Calculations on orthorhombic AuLaO3 in Pbcm with DFT (r2SCAN) yield a Δa/a (%) per 1% ΔV/V of 0.48, a percentage b-axis strain at 1% volumetric strain of 0.39 and a Δc/c (%) per 1% ΔV/V of 0.13.